1. Co2MnSi (P4/mmm): r²SCAN DOS near EF (about ±0.4 eV) 0.316 states/eV per atom, largest atomic spin magnetic moment 3.163 Bohr magnetons [measured: Co2MnSi (Heusler, Fm-3m): ordered moment = 3.57 μB (for Mn)]
2. AlMgGa2Zn4 (C2/m), (1+1) SL: r²SCAN DOS near EF (about ±0.4 eV) 0.281 states/eV per atom